Computed values

According to r²SCAN, MgZn$_{7}$Se$_{8}$ (F$\bar{4}$3m, No. 216) has a V(300 K) of 23.36 Å3/atom, a density at 300 K of 4.95 g/cm^3, a static bulk modulus B$_{0}$ of 63 GPa, a B(0 K) of 62 GPa, a B(300 K) of 61 GPa and an isobaric heat capacity at 300 K of 379 J/(mol K).
According to r²SCAN+rVV10, Y$_{6}$Bi$_{3}$SbAs$_{2}$ (C2/m, No. 12) has an E$_{hull}$ of 29 meV per atom, an E$_{coh}$ of 4.94 eV atom⁻¹, a total DOS at the Fermi energy of 0.13 per eV per atom, an unrenormalized Sommerfeld coefficient γ$_{0}$ of 3.6 mJ/(mol K²), a crystal density of 6.95 g/cm^3 and an energy of formation including the spin-orbit interaction of -1.380 eV atom⁻¹.
According to r²SCAN, Cu$_{4}$TiS$_{4}$ (I$\bar{4}$2m, No. 121) has a lattice vibrational entropy at 50 K of 27.9 J/(mol K), a lattice vibrational entropy at 100 K of 89.1 J/(mol K), a lattice vibrational entropy at 200 K of 195.3 J/(mol K), a lattice vibrational entropy at 298 K of 272.7 J/(mol K), a lattice vibrational entropy at 600 K of 421.2 J/(mol K) and a lattice vibrational entropy at 1000 K of 533.7 J/(mol K).
According to r²SCAN, Pa$_{2}$S$_{3}$ (Pnma, No. 62) has an E$_{hull}$ of 0.0 meV per atom, an E$_{coh}$ of 6.22 eV atom⁻¹, a total DOS at the Fermi energy of 0.52 per eV per atom, an unrenormalized Sommerfeld coefficient γ$_{0}$ of 6.15 mJ/(mol K²), a crystal density of 8.59 g/cm^3 and an energy of formation including the spin-orbit interaction of -1.906 eV atom⁻¹.